{"compound": "Y3Os", "space_group": "Pnma", "method": "r2SCAN meta-GGA", "volume of the unit cell [Å³]": 429.9, "number of atoms in the cell": 16}
{"compound": "tetragonal InSbTe2", "space_group": "P4/mmm, no. 123", "method": "GAM", "unit cell volume [Å³]": 137.5, "number of formula units Z": 1, "volume per atom [Å³]": 34.37}
{"compound": "cubic ReLaCaH6", "space_group": "F-43m, no. 216", "method": "r²SCANh", "unit cell volume [Å³]": 406.4, "number of atoms in the cell": 36}
{"compound": "GeSi2", "space_group": "P3m1", "method": "DFT-LDA", "cell volume V (Z = 4) [Å³]": 246.0}
{"compound": "Zr5As2Te4", "space_group": "R-3m", "method": "r²SCAN+rVV10", "unit-cell volume (hexagonal axes, 33 atoms) [Å³]": 804.9}
{"compound": "Zn3BPO7", "space_group": "Cm", "method": "r2SCAN meta-GGA", "unit cell volume [Å³]": 527.0, "number of atoms in the cell": 48, "volume per atom [Å³]": 10.98}
{"compound": "tetragonal TaGaCa2N4", "space_group": "P4mm, no. 99", "method": "MACE-MPA-0+D3(BJ) (machine-learned potential)", "unit cell volume (Z = 1) [Å³]": 110.1}
{"compound": "tetragonal Cu2Zr3Y", "space_group": "P4mm, no. 99", "method": "DFT (PBEsol)", "unit cell volume (Z = 1) [Å³]": 118.3}
{"compound": "alpha-BeSO4", "method": "MACE-MPA-0 (machine-learned potential)", "unit cell volume [Å³]": 148.5, "number of formula units Z": 2, "volume per atom [Å³]": 12.37}
{"compound": "Cu2HgSnSe3Te", "space_group": "Cm", "method": "DFT-LDA", "volume of the unit cell (Z = 2) [Å³]": 405.3}
{"compound": "trigonal MgSr2BaSi2O8", "space_group": "P-3m1, no. 164", "method": "HSE06 hybrid DFT", "unit-cell volume [Å³]": 183.7, "number of formula units Z": 1, "volume per atom [Å³]": 13.12}
{"compound": "tetragonal HfLi4S4", "space_group": "I-42m, no. 121", "method": "PET-OMAD-S (machine-learned potential)", "volume of the conventional unit cell (18 atoms) [Å³]": 382.2}
{"compound": "tetragonal Hf4N3", "space_group": "I4/mmm, no. 139", "method": "SevenNet-0 (machine-learned potential)", "unit cell volume [Å³]": 186.6, "number of formula units Z": 2}
{"compound": "orthorhombic Bi3Ti2Sb", "space_group": "Fmm2, no. 42", "method": "r2SCAN meta-GGA", "unit cell volume (Z = 4) [Å³]": 569.3}
{"compound": "zinc-blende GaSb", "method": "vdW-DF-cx", "volume of the unit cell (8 atoms) [Å³]": 230.6, "volume per atom [Å³]": 28.83}
{"compound": "monoclinic InTlF3", "space_group": "C2/m, no. 12", "method": "r2SCAN meta-GGA", "cell volume (20 atoms) [Å³]": 370.1}
{"compound": "monoclinic KBrF2", "space_group": "C2/m, no. 12", "method": "DFT (PBEsol)", "unit cell volume [Å³]": 186.2, "number of atoms in the cell": 8}
{"compound": "monoclinic Zr2Se3S", "space_group": "Cm, no. 8", "method": "GFN1-xTB (tight binding)", "remark": "doubtful: it relaxed to a cell whose proportions differ from the given one's by over 8%", "volume of the unit cell (12 atoms) [Å³]": 285.4, "volume per atom [Å³]": 23.78}
{"compound": "monoclinic Hg6SeSTe4", "space_group": "C2, no. 5", "method": "r2SCAN meta-GGA", "volume of the conventional unit cell [Å³]": 747.2, "number of formula units Z": 2, "volume per atom [Å³]": 31.13}
{"compound": "rhombohedral V3LiO6", "space_group": "R3, no. 146", "method": "r2SCAN meta-GGA", "volume of the unit cell (hexagonal axes) [Å³]": 286.5, "number of atoms in the cell": 30}
{"compound": "trigonal AlBN2", "space_group": "P3m1, no. 156", "method": "DFT (PBEsol)", "unit cell volume [Å³]": 32.84, "number of atoms in the cell": 4, "volume per atom [Å³]": 8.211}
{"compound": "trigonal SnZrHf2Se8", "space_group": "P3m1, no. 156", "method": "r²SCAN+D3(BJ)", "conventional cell volume (Z = 1) [Å³]": 307.0}
{"compound": "monoclinic Cr2SrF8", "space_group": "C2/m, no. 12", "method": "PBE+U", "unit cell volume [Å³]": 259.2, "number of formula units Z": 2, "volume per atom [Å³]": 11.78}
{"compound": "Ra2CuCl6", "space_group": "P21/c", "method": "r²SCAN+rVV10", "volume of the unit cell (18 atoms) [Å³]": 520.4}